Calculated properties

At the DFT-PBEsol level, InCu4Co [#216] (+1.6% (001) biaxial strain, out-of-plane dimension fixed) shows an electronic DOS in a window of about ±0.2 eV centered on the Fermi energy of 0.854 states/eV per atom, a spin polarization near EF of -54.77 %, a largest local spin magnetic moment μ_spin of 1.183 μ_B, a strain energy Es of 4.886 meV atom⁻¹ and an average in-plane stress (tensile positive) of 4.605 GPa.